Calculated properties

formula  functional  remark  E_v(BiBrTe) - E_v(PbI2) [eV]
1L-PbI2/1L-BiBrTe  r2SCAN+rVV10 with HSE06 band edges  this method failed a lab check: barrier for holes  0.880